Simulation summary

Formula; Space group; System; Theory; Remark; Result; experiment
cobalt indium tin telluride (CoInSn₂Te); P4/mmm; -; r2SCAN+rVV10; -; DOS at E_F 0.12 per eV per atom; -
BaCu2Al; R-3m; -; DFT-PBEsol; -; atomic volume 22.2 Å³ per atom; -
titanium dioxide; P3₁21; -; DFT-r2SCAN; -; "electron density-of-states effective mass 1.8 m0; electron effective density of states (Nc) at 300 K 5.9e+19 cm⁻³; energy separation to the next conduction band 0.17 eV; m_h 2.9 m0; hole DOS mass m_dh 7.6 m0; effective density of states for holes at T = 300 K 5.3e+20 cm⁻³"; TiO2 (anatase, I41/amd): hole mass 0.8 m_e (298 K)
BaMg₉Ag₃ intermetallic; C2/m; -; DFT-r2SCAN; -; "ħω_p (intraband, unscreened) 4.39 eV; lowest of the three principal unscreened plasma energies 4.08 eV; lowest plasmon excitation energy 9.49 eV; plasmonic figure of merit −ε′/ε″ at 633 nm 1.1; opaque-surface solar absorptance α_sol 22 %; VLT (10 nm film) 27 %"; -
gallium nitride/InGaN (In fraction 0.0625) heterojunction, coherently strained to (10−10)-oriented In₀.₀₆₂₅Ga₀.₉₃₇₅N; -; -; HSE06 + SOC; this method failed a lab check: barrier for holes; valence band offset of the first layer with respect to the second layer -0.0131 eV; -
ScP₂O₇; P2₁; -; DFT-r2SCAN; -; "linear pressure coefficient of E_g 13.5 meV/GPa; computed V(dE_g/dV) -0.65 eV; computed direct band gap deformation potential ∂E_g,dir/∂ln V 0.11 eV; d ln M/d ln V 0.08; bulk modulus B 48.6 GPa"; -
Ag₃PSe₄; Pmn2₁; (001)-plane biaxial strain: +3%, cell clamped out of plane; DFT-PBEsol; doubtful: the gap is so narrow that the bands may be inverted; reciprocal of the direction-averaged inverse hole effective mass 0.887 m0; -
Mg₃Rh₂Ga₄ intermetallic; C2/m; -; DFT-r2SCAN; -; "Re(ε) at 633 nm -3.2; imaginary part of the dielectric function at 633 nm 13"; -
tantalum diselenide; -; Nb_{Ta} center in a sheet, 1 in every 12 substituted; DFT-HSE06; doubtful: a reported test of magnetic order or of stability may not show what is said of it; computed energy of the lowest unoccupied state relative to the highest occupied state 0.105 eV; -
calcium vanadium oxide (Ca₂VO₄); I4/mmm; -; DFT-r2SCAN; the magnetic order is undecided; net magnetic moment μ 0.14 Bohr magnetons per atom; -
scandium chromium iridium oxide (Sc₂CrIrO₈); Cmmm; -; DFT-r2SCAN; -; "abs(m_spin) on Cr (SOC) 1.21 μB; abs(m_spin) on Ir (SOC) 0.58 μB"; -
zinc-blende GaN; F-43m; -; r2SCAN0; -; computed smallest direct band-gap energy E_g,dir 4.12 eV; band gap 3.3 eV (zincblende, low temperature)
hafnium niobium carbide (HfNb₂C₃); Immm; -; DFT-r2SCAN; -; "L* value 64; CIELAB a* 7; color parameter b* 2; C* 8"; -
ordered ZnSiAs₁.₅P₀.₅; C2; T/K = 600; DFT-r2SCAN; -; "median mean free path of heat carriers 140 nm; median phonon group velocity (heat-carrying modes) 3.1 km/s; median τ_ph (heat carriers) 41 ps"; -
MgCo₆SbAs₃; P-6m2; -; DFT-r2SCAN; -; "V_zz(Mg) -0.24 ×10²¹ V/m²; η_Q(Mg) 0.19; magnitude of C_Q(Mg) 1.15 MHz; highest NQR transition frequency for Mg 0.344 MHz; V_zz(Sb) -3.37 ×10²¹ V/m²; η_Q(Sb) 0.03"; -
barium holmium iron oxide (BaHoFe₄O₇); P1; -; r2SCAN+U; -; "electron density-of-states effective mass 6.7 m0; electron effective density of states (Nc) at 300 K 4.4e+20 cm⁻³; energy of the next same-spin conduction band above the lowest conduction band 0.09 eV; spin splitting between the conduction band edges 0.43 eV; m_h 3.9 m0; hole DOS mass m_dh 2.2 m0"; -
cesium palladium fluoride (CsPd₂F₅); Imma; -; DFT-r2SCAN; -; "largest atom-resolved magnetic moment 1.35 μB; magnetisation μ_0M 0.00 T; energy of the lowest non-ferromagnetic order relative to the ferromagnetic state -26 meV per magnetic atom"; -
Fe2CoRuSb8; P2/m; -; DFT-r2SCAN; -; "V_zz(Fe) -9.09 ×10²¹ V/m²; η_Q(Fe) 0.86; V_zz(Co) 7.69 ×10²¹ V/m²; η_Q(Co) 0.84; magnitude of C_Q(Co) 78.1 MHz; highest NQR transition frequency for Co 15.5 MHz"; -
FeCo(110) with a tetragonal yttrium disilicide (001) overlayer; -; -; r2SCAN+rVV10; -; "work of interfacial separation 3.33 J/m2; minimum atom–atom distance between film and substrate 2.16 Å; contact potential across the interface -0.479 eV"; -
ZrAu2Zn6; C2/m; -; DFT-r2SCAN; -; "abs. cross section per particle volume (small sphere in water, 400–700 nm) 10 μm²/μm³; abs. cross section per particle volume (small sphere in water, 700–1350 nm) 3.7 μm²/μm³"; -
Na₂Cr₂O₇·2H₂O; P2₁; -; DFT-r2SCAN; -; "number of electrons in occupied 3d states per Cr atom 3.9; chromium 3d band centre (filled states only, valence band top at zero) -3.38 eV; number of electrons in occupied 2p states per O atom 4.7; oxygen 2p band centre (filled states only, valence band top at zero) -2.03 eV; number of electrons in occupied 1s states per H atom 0.3; hydrogen 1s band centre (filled states only, valence band top at zero) -6.07 eV"; -
SnSiO4; Cmmm; -; AM05; -; reciprocal of the direction-averaged inverse hole effective mass 1.413 m0; -
silver plutonium oxide (Ag₂PuO₄); P2/m; -; DFT-r2SCAN; -; "electron density-of-states effective mass 9.0 m0; electron effective density of states (Nc) at 300 K 6.8e+20 cm⁻³; energy of the next same-spin conduction band above the lowest conduction band 0.23 eV; spin splitting between the conduction band edges 0.52 eV; m_h 1.5 m0; hole DOS mass m_dh 0.97 m0"; -
cesium plutonium niobium oxide (CsPuNbO₆); Imma; -; DFT-r2SCAN; -; valence-band separation E_v1 − E_v2 within the VBM spin channel 0.32 eV; -
barium zinc fluoride (BaZnF₆); R-3m; -; DFT-r2SCAN; -; "number of electrons in occupied 5p states per Ba atom 6.0; barium 5p band centre (filled states only, valence band top at zero) -8.43 eV; number of electrons in occupied 3d states per Zn atom 9.5; zinc 3d band centre (filled states only, valence band top at zero) -5.73 eV; number of electrons in occupied 2p states per F atom 5.6; fluorine 2p band centre (filled states only, valence band top at zero) -1.55 eV"; -
scandium aluminum phosphide (ScAl₇P₈); P-4m2; (118)-oriented surface; DFT-r2SCAN; -; valence band maximum below the vacuum level 5.80 eV; -
AgCrHfS4; P2/m; -; DFT-r2SCAN; -; "nearest-neighbour bond length d(Cr–S) 2.43 Å; nearest-neighbour bond length d(Ag–S) 2.52 Å; nearest-neighbour bond length d(Hf–S) 2.52 Å"; -
MgS; R3m; Cl on S's site, site 3a at 0 0 0.53, in the growth that favours it most; r2SCAN with HSE06 band edges; further charges may be stable; E_form (E_F at midgap) -0.27 eV; -
tantalum niobium germanide (TaNbGe); Pnma; -; DFT-r2SCAN; -; ⟨ε_2^inter⟩ (800–2500 nm) 41; -
GdCuOS; P4/nmm; -; DFT-r2SCAN; -; net magnetic moment μ 0.00 Bohr magnetons per atom; -
iridium zinc silicide (Ir₄Zn₃Si); I4/mmm; -; optB88-vdW; -; enthalpy of formation -0.30 eV/atom; -
V₆SiB; Pmc2₁; -; DFT-r2SCAN; -; computed band gap 0.00 eV; -